First-principles data

Y24Al7RhO48 (P1) by DFT (r2SCAN) (remark: the magnetic order is undecided) => net moment 2.00 μB/formula unit
sodium orthotantalate (P4₁22) by DFT (r2SCAN) => net moment 0.00 μB/formula unit
Bi3 K1 (Pm3̄m) by r2SCAN+rVV10 => M_tot per f.u. 0.00 μB
Co1 Mn2 Y1 (Pnma) by DFT (r2SCAN) => magnetic moment 0.00 μB per formula unit
Al1 Ni18 O38 (R3̄) by DFT (r2SCAN) => total spin moment 0.00 μB/formula unit
vanadyl molybdate (P4/n) by PBE+U => magnetic moment 0.00 μB/formula unit
Ti4TaNb5 (P4/mmm) by DFT-PBE => total magnetic moment 0.00 μB per formula unit
As7 Mn6 O24 Rb1 (P2₁/m) by r2SCAN+U => total magnetic moment per formula unit 0.00 μB